Computed values

We ran DFT-r2SCAN on Sc6As2PS3 (#12) and found that its average Bader volume of Sc is 10.8 Å³, its average Bader volume of As is 28.5 Å³, its average Bader volume of P is 27.1 Å³ and its average Bader volume of S is 25.8 Å³.
We ran r2SCAN+rVV10 and r2SCAN on Mg4TeSe2S (#115) and found that its maximum longitudinal piezoelectric modulus e is 0.28 C/m², its longitudinal piezoelectric d constant maximised over direction is 6.0 pC/N, its highest shear-mode piezoelectric charge coefficient is 11.1 pC/N, its magnitude of the piezoelectric charge constant under hydrostatic pressure is 0.0 pC/N, its maximum longitudinal piezoelectric voltage coefficient is 94.6 mV m/N and its max. thickness-mode k² is 1.6 %.
We ran r2SCAN+U on Ce2I3Cl2 (#12) and found that its hole eff. mass (a direction) is 23 m_0 and its effective hole mass parallel to b is 23 m_0.
We ran r2SCAN+rVV10 on GaY6Sb2 (#189) and found that its density of states at the Fermi level is 0.76 per eV per atom.
We ran TPSS on AlCo3Nb2 (#123) and found that its density of states within about 0.2 eV of the Fermi energy is 0.862 states/eV per atom.
When RhAg3F6 (#69) is calculated with r2SCAN + SOC, the VB spin splitting is 0.00 meV, the VB spin-splitting coefficient α is 0.00 eV Å, the conduction-band spin splitting Δ_c is 0.00 meV and the spin-splitting parameter α of the conduction band is 0.00 eV Å.
When Zn4AsNBr2 (#82) is calculated with DFT-r2SCAN, the mean net atomic charge of Zn from Bader analysis is 0.87 e, the mean net atomic charge of As from Bader analysis is -0.74 e, the mean net atomic charge of N from Bader analysis is -1.48 e and the mean net atomic charge of Br from Bader analysis is -0.62 e.
We ran DFT-r2SCAN on Pt3PdTi2 (#65) and found that its Ti-site μ_spin magnitude (incl. SOC) is 0.50 μB and its total spin moment (SOC included) is 1.25 μB per formula unit.
We ran r2SCAN+D4 on Be4CdS2Se3 (#44) (remark: doubtful: it includes the strain energy of another functional's geometry) and found that its formation energy is -0.98 eV atom⁻¹.
When Zr2PrF11 (#72) is calculated with DFT-r2SCAN, the single-crystal elastic constant C11 is 194 GPa, the single-crystal elastic constant C12 is 68.9 GPa, the single-crystal elastic constant C13 is 50.6 GPa, the single-crystal elastic constant C22 is 162 GPa, the single-crystal elastic constant C23 is 68.6 GPa and the single-crystal elastic constant C33 is 99.5 GPa.
When holes in Sr2ScAlSe5 (Cmc21) is calculated with HSE06 + SOC, the Seebeck coefficient (1e+18 cm⁻³ doping, 300 K) is 483 μV K⁻¹, the Seebeck coefficient (1e+19 cm⁻³ doping, 300 K) is 292 μV K⁻¹, the Seebeck coefficient (1e+20 cm⁻³ doping, 300 K) is 137 μV K⁻¹ and the Seebeck coefficient (1e+21 cm⁻³ doping, 300 K) is 33 μV K⁻¹.
We ran DFT-r2SCAN on the (101) surface of Zr2FeNiIr2Al2 (P-4m2) (ending in half a plane of FeNi over 2 Al) and found that its E_vac − E_F is 4.30 eV.
When a free-standing 2D crystal of Mo3W2S9Se is calculated with HISS (remark: doubtful), the ionization potential is 6.27 eV.
We ran r2SCAN+rVV10 with HSE06 band edges on the point defect Te_{Sb} in MgSr2Sb2 (#36) (4a site at x = 0, y = 0.44, z = 0.79, growth conditions giving the lowest defect formation energy) and found that its charge-state +1 formation energy (E_F at the VB maximum) is -0.31 eV and its charge-state 0 formation energy (E_F at the VB maximum) is 1.03 eV.
We ran r2SCAN with HSE06 band edges on the point defect Ag_{Mg} in MgAg2GeS4 (#82) (under the most favorable growth conditions for the defect) (remark: further charges may be stable) and found that its charge-state +3 formation energy (E_F at the VB maximum) is 1.04 eV, its charge-state -1 formation energy (E_F at the VB maximum) is 1.31 eV and its charge-state -2 formation energy (E_F at the VB maximum) is 4.43 eV.
We ran r2SCAN+rVV10 with HSE06 band edges on Fm-3m Li2S(110) on P-4m2 AlInP2(112) [zincblende (110)] and found that its valence band offset ΔE_v (positive if lower in AlInP2) is -1.61 eV and its conduction band offset ΔE_c (positive if lower in AlInP2) is 0.530 eV.
When Bi3CuLa5 (#193) is calculated with r2SCAN+rVV10, the bulk modulus (K) is 54 GPa.
When AlIr2LaCa (#44) is calculated with DFT-r2SCAN, the aluminum 3p occupation number per atom is 2.2 and the aluminum 3p band centre (filled states only, Fermi level at zero) is -3.15 eV.
When ITO glass (Sn:In = 53:47) is calculated with DFT-r2SCAN (remark: a learned potential made the glass), the dielectric constant κ (static) is 14.783.
We ran DFT-r2SCAN on Zr2CaBaO6 (#44) and found that its index of refraction for a-polarized light is 2.096, its refractive index for light polarized along the b axis is 2.096 and its refractive index for light polarized along the c axis is 2.094.
We ran DFT-r2SCAN on AlMo2TiC2 (#194) and found that its slope of ω(P) for the highest-energy phonon is 3.9 cm-1/GPa, its γ_i of the highest-frequency mode is 1.26, its minimum mode Grüneisen parameter γ_min (ω ≥ 50 cm-1) is 1.1 and its bulk modulus (K) is 232 GPa.
When SnThK2S4 (#10) is calculated with r2SCAN + SOC, the VB spin splitting is 0.00 meV, the VB spin-splitting coefficient α is 0.00 eV Å, the conduction-band spin splitting Δ_c is 0.00 meV and the spin-splitting parameter α of the conduction band is 0.00 eV Å.
When FeCoYb2O6 (#12) is calculated with r2SCAN+U, the formation energy is -2.44 eV atom⁻¹.
When delafossite AlAuO2 (#166) is calculated with r2SCAN+rVV10, the formation energy is -2.12 eV atom⁻¹.